Calculated properties

ScNbNi6 (Pmm2) was studied in MS2, where its unit cell volume equals 97.68 Å³ and its number of atoms in the cell equals 8.